We ran r²SCAN on orthorhombic Y<sub>6</sub>Fe<sub>2</sub>Bi intermetallic (space group Immm, #71) and found that its total magnetic moment is 1.87 μB per formula unit.
When tetragonal CuAu<sub>2</sub>SbS<sub>4</sub> (space group I-42m, #121) is calculated with HSE06, the total magnetic moment is 0.00 μB per formula unit.
When LaHf4Mo2 (space group Pm) is calculated with r²SCAN, the total magnetic moment is 0.05 μB per formula unit.
We ran r²SCAN+rVV10 on trigonal potassium lithium niobium selenide (KLiNb<sub>2</sub>Se<sub>4</sub>) (space group P-3m1, #164) and found that its total magnetic moment is 0.00 μB per formula unit.
We ran r²SCAN on monoclinic cesium barium copper fluoride (Cs<sub>2</sub>BaCu<sub>3</sub>F<sub>12</sub>) (space group C2/m, #12) and found that its total magnetic moment is 0.00 μB per formula unit.
We ran HISS on MgLi5Mn3Ni3 (space group Imm2) (remark: another spin order may be lower) and found that its total magnetic moment is 13.92 μB per formula unit.
We ran r²SCAN on wolframite-type MgMoO4 (space group P2/c) and found that its total magnetic moment is 0.00 μB per formula unit.
We ran r²SCAN on orthorhombic molybdenum iron boride (MoFe<sub>2</sub>B<sub>4</sub>) (space group Immm, #71) and found that its total magnetic moment is 0.00 μB per formula unit.